Simulation summary

Within r²SCAN+D4, SrMg2H6 [#162] is found to have a unit cell volume (Z = 1) of 115.3 Å³.
Within DFT-r2SCAN, BaCuAs [#187] is found to have a cell volume (3 atoms) of 75.06 Å³.
Within DFT-PBEsol, Sc2LiGa2 [#127] is found to have a volume of the unit cell (10 atoms) of 187.1 Å³ and a volume per atom of 18.71 Å³.
Within DFT-r2SCAN, In3Ga5Sb8 [I-4m2] is found to have a cell volume of 999.8 Å³, a number of formula units Z of 2 and a volume per atom of 31.24 Å³.
Si3O4Br2Cl2 [#80] was studied in DFT-r2SCAN, where its cell volume (44 atoms) equals 1291 Å³.
AgLi2LaBi2 [#164] was studied in MACE-MPA-0 (machine-learned potential), where its unit-cell volume (Z = 1) equals 146.7 Å³ and its volume per atom equals 24.46 Å³.
Within r²SCAN+rVV10, Bi3SbS6 [#11] is found to have a unit cell volume (Z = 2) of 498.6 Å³.
TiMoCN [#156] was studied in CHGNet 0.3.0 (machine-learned potential), where its unit cell volume (8 atoms) equals 82.30 Å³.
CaAg2Ge [#166] was studied in r²SCAN-L, where its conventional cell volume (hexagonal axes) equals 259.4 Å³, its number of formula units Z equals 3 and its volume per atom equals 21.62 Å³.
ScInN2 [#51] was studied in DFT-r2SCAN, where its unit cell volume equals 112.5 Å³, its number of atoms in the cell equals 8 and its volume per atom equals 14.06 Å³.
zinc-blende manganese(II) telluride was studied in DFT-PBEsol (remark: not the ground state), where its unit cell volume (Z = 4) equals 242.0 Å³.
Within DFT-PBEsol, HgCu2SbS4 [Fmm2] is found to have a volume of the unit cell of 689.4 Å³ and a number of atoms in the cell of 32.
CaReO3 [#167] was studied in BEEF-vdW, where its cell volume (hexagonal axes, 30 atoms) equals 364.8 Å³ and its volume per atom equals 12.16 Å³.
Within SevenNet-l3i5 (machine-learned potential), Ti2Ge [P-62m] is found to have a cell volume (9 atoms) of 148.3 Å³ and a volume per atom of 16.47 Å³.
Within DFT-HSE06, NbW2CoAl2 [#51] is found to have a unit cell volume (Z = 2) of 175.1 Å³.
Within BEEF-vdW, orthorhombic perovskite MgTiO3 [Pnma] is found to have a unit-cell volume (20 atoms) of 203.4 Å³.